{"compound": "CaGa2As2O7", "space_group": "R32", "system": "(0001) surface, ending in half a plane of Ca over 3 O, from the bulk band edges", "method": "r2SCAN meta-GGA", "surface electron affinity [eV]": 0.54}
{"compound": "Hf3SbS8", "space_group": "R-3m", "method": "r²SCAN+rVV10", "elastic constant (C11) [GPa]": 140, "elastic constant (C12) [GPa]": 31.7, "elastic constant (C13) [GPa]": 10.1, "elastic constant (C33) [GPa]": 32.2, "elastic constant (C44) [GPa]": 6.2, "elastic constant (C14) [GPa]": 1.8}
{"compound": "NaLi2CeCl6", "space_group": "R3", "method": "r²SCAN+U", "distance to the next valence band of its spin [eV]": 1.98, "distance to the valence top of the other spin [eV]": 1.98}
{"compound": "manganese gold carbide (Mn2AuC)", "space_group": "P6_3/mmc, hexagonal", "method": "r²SCAN with spin–orbit coupling", "magnetic anisotropy constant [MJ/m³]": -2.46, "magnetic anisotropy energy [meV per magnetic atom]": -0.38}
{"compound": "cesium potassium palladium oxide (CsK2PdO2)", "space_group": "Pnnm, orthorhombic", "method": "r²SCAN+rVV10", "net magnetic moment [μB per atom]": 0.00}
{"compound": "Ni(NO3)2·2H2O", "space_group": "P2_1/c, monoclinic", "method": "r²SCAN+U+rVV10", "remark": "the magnetic order is undecided", "largest atomic moment [μB]": 1.72, "magnetisation [T]": 0.17, "lead of parallel spins over the best other order [meV per magnetic atom]": 0.0}
{"compound": "lanthanum chromium phosphide (LaCr2P2)", "space_group": "I4/mmm, tetragonal", "method": "r²SCAN with spin–orbit coupling", "magnetic anisotropy constant [MJ/m³]": 0.52, "magnetic anisotropy energy [meV per magnetic atom]": 0.15}
{"compound": "Tb(HSeO3)(SeO3)·2H2O", "space_group": "P2_12_12_1, orthorhombic", "method": "r²SCAN+rVV10 shifted to the HSE06 gap", "remark": "4f levels left out", "onset of direct absorption at 1 per μm [eV]": 6.26, "calculated onset above band gap [eV]": 0.11, "onset of direct absorption at 10 per μm [eV]": 6.31, "direct absorption at 589 nm [per μm]": 0.00, "efficiency of an ideal solar cell 0.5 μm thick by direct absorption [%]": 0.0}
{"compound": "silver gallium aluminum sulfide (Ag2GaAlS4)", "space_group": "I-4, tetragonal", "system": "V_S center", "method": "r²SCAN with HSE06 band edges", "zero phonon line (hole capture at charge -1) [eV]": 2.16, "relaxation energy (hole capture at charge -1) [eV]": 0.35, "mean phonon energy (hole capture at charge -1) [meV]": 30, "lower bound on the Huang Rhys factor (hole capture at charge -1)": 11.4, "classical barrier to nonradiative capture (hole capture at charge -1) [eV]": 2.36, "emission peak if radiative (hole capture at charge -1) [eV]": 1.81}
{"compound": "calcium vanadium nitride (Ca5VN5)", "space_group": "Pbcm, orthorhombic", "method": "r2SCAN meta-GGA", "mean longitudinal polar phonon [meV]": 57}
{"compound": "P4/nmm BaHfN2(001) on P-421m BaS3(100)", "method": "r²SCAN+rVV10 with HSE06 band edges", "valence offset (film less substrate) [eV]": 1.81, "conduction offset (film less substrate) [eV]": 1.50}
{"compound": "strontium indium protactinium chloride (SrIn2PaCl8)", "space_group": "Pmmm, orthorhombic", "method": "r²SCAN+rVV10", "formation energy [eV per atom]": -1.97}
{"compound": "intermetallic Sr3Ga2Sn2", "space_group": "Immm, orthorhombic", "method": "r2SCAN meta-GGA", "states at the Fermi level [per eV per atom]": 0.27}
{"compound": "Ba8Sn2Ge", "space_group": "C2/m", "method": "r2SCAN meta-GGA", "plasma frequency [eV]": 1.22, "rms Fermi velocity [×10⁵ m/s]": 2.51, "resistivity times mean free path [×10⁻¹⁶ Ω m²]": 90.8, "lowest plasma frequency [eV]": 0.79, "highest plasma frequency [eV]": 1.57, "resistivity times mean free path along best axis [×10⁻¹⁶ Ω m²]": 59.0}
{"compound": "CrB-type NiB", "system": "neutral V_B center, B-rich conditions", "method": "r2SCAN meta-GGA", "unrelaxed formation energy [eV]": 0.28, "change of net moment [μB]": 0.0}
{"compound": "copper cadmium fluoride (Cu2CdF8)", "space_group": "I422, tetragonal", "method": "r2SCAN meta-GGA", "electron density of states mass [m_e]": 8.6, "effective density of conduction states at 300 K [per cm³]": 6.4e+20, "distance to the next conduction band [eV]": 0.00, "hole mass [m_e]": 11, "hole density of states mass [m_e]": 15, "effective density of valence states at 300 K [per cm³]": 1.5e+21}
{"compound": "CuIrF6", "space_group": "P-1", "method": "r²SCAN+U", "field gradient Vzz (Cu) [×10²¹ V/m²]": 25.5, "field gradient's asymmetry (Cu)": 0.53, "quadrupole coupling size (Cu) [MHz]": 136, "highest NQR line (Cu) [MHz]": 70.9}
{"compound": "C10H10Cl2HgN6O2", "space_group": "P-1", "method": "r²SCAN+rVV10", "hole mass (at 4° from the normal to the bc plane) [m_e]": 0.87, "hole mass (at 6° from b) [m_e]": 17}
{"compound": "indium molybdenum oxide (InMoO4)", "space_group": "C2/c, monoclinic", "method": "r²SCAN+U", "Neel temperature [K]": 38, "mean field temperature [K]": 81, "Curie Weiss temperature [K]": -89, "magnon bandwidth [meV]": 42, "fastest magnon speed [km/s]": 16, "slowest magnon speed [km/s]": 7.3}
{"compound": "ZnS0.889Te0.111", "space_group": "F-43m, cubic", "system": "chemically disordered alloy", "method": "r²SCAN+rVV10", "mixing energy [meV/atom]": 22.4, "interaction parameter [eV per shared site]": 0.454, "density [g/cm³]": 4.44, "volume above Vegard's law [%]": -0.1}
{"compound": "CuPt-ordered In2AsP", "space_group": "R3m", "system": "at 600 K", "method": "r²SCAN+rVV10", "frequency below which heat is carried (50%) [cm-1]": 37, "frequency below which heat is carried (90%) [cm-1]": 79}
{"compound": "NiAs-type RhBi", "method": "PBEsol with spin–orbit coupling", "resistivity rise at 300 K [% per K]": 0.34, "resistivity at 77 K [μΩ cm]": 6.8, "resistivity of 8nm wire along best of three axes at 300 K [μΩ cm]": 39, "current weighted mean free path at 300 K [nm]": 3.5, "Drude lifetime at 300 K [fs]": 4.8, "electronic thermal conductivity by Wiedemann Franz at 300 K [W/(m K)]": 23}
{"compound": "Ag6Mo2O7ClF3", "space_group": "P3m1, trigonal", "method": "r2SCAN meta-GGA", "mean longitudinal polar phonon [meV]": 32}
{"compound": "magnesium rhodium arsenide (MgRh2As)", "space_group": "P4/mmm, tetragonal", "method": "r2SCAN meta-GGA", "wavelength (dip in reflectance) [nm]": 680, "reflectance (dip in reflectance) [%]": 51}
{"compound": "intermetallic Lu2Ru", "space_group": "I4/mcm, tetragonal", "method": "r²SCAN+DMFT at 600 K with a fixed double counting, paramagnetic", "paramagnet's gap by DMFT [eV]": 0.0, "mass enhancement by DMFT": 1.00, "electronic heat capacity coefficient γ by DMFT, per formula unit [mJ/(mol K²)]": 3.6, "largest instantaneous local moment along one axis by DMFT [μB]": 1.41, "paramagnet's largest lasting local moment along one axis by DMFT [μB]": 0.10}
{"compound": "Ga7Se10", "space_group": "R32", "system": "Br on Se's site, site 9d at 0.59 0 0", "method": "r²SCAN+rVV10 with HSE06 band edges", "remark": "further charges may be stable", "transition level above valence band (+1/-1) [eV]": 1.83, "transition level below conduction band (+1/-1) [eV]": 0.72}
{"compound": "LiInW2O8", "space_group": "C2/c", "system": "at 300 K", "method": "r2SCAN meta-GGA", "lattice thermal conductivity [W/(m K)]": 3.8, "isotopically pure lattice thermal conductivity [W/(m K)]": 3.8, "lattice thermal conductivity in 100 nm grains [W/(m K)]": 2.9, "lattice thermal diffusivity [mm²/s]": 1.4, "isochoric heat capacity [MJ/(m³ K)]": 2.65, "heat capacity weighted anharmonic linewidth percent of frequency": 2.4}
{"compound": "intermetallic IrCo4", "space_group": "I4/m, tetragonal", "method": "SevenNet-l3i5 (machine-learned potential)", "formation energy [eV per atom]": 0.02}
{"compound": "intermetallic MgHfNi2Bi2", "space_group": "I-42d, tetragonal", "method": "HSE06 with spin–orbit coupling", "undoped conductivity over relaxation time (a, 300 K) [×10¹⁸ per Ω m s]": 0.016, "undoped conductivity over relaxation time (a, 600 K) [×10¹⁸ per Ω m s]": 0.55, "undoped conductivity over relaxation time (a, 900 K) [×10¹⁸ per Ω m s]": 2.3, "undoped conductivity over relaxation time (c, 300 K) [×10¹⁸ per Ω m s]": 0.024, "undoped conductivity over relaxation time (c, 600 K) [×10¹⁸ per Ω m s]": 0.66, "undoped conductivity over relaxation time (c, 900 K) [×10¹⁸ per Ω m s]": 2.4}
{"compound": "thallium bismuth telluride (Tl3BiTe)", "space_group": "P2_1/m, monoclinic", "method": "r²SCAN+rVV10", "permittivity at 633 nm (ε1)": 11, "permittivity at 633 nm (ε2)": 26}
{"compound": "VGaF3", "space_group": "Pm-3m", "method": "GGA-PBEsol", "formation energy [eV per atom]": -1.99}
{"compound": "Ba4Ru3O10", "space_group": "Cmce", "system": "(010) surface, ending in O over Ba and RuO", "method": "r2SCAN meta-GGA", "moment within spheres of topmost atoms (Ru) [μB]": 1.06}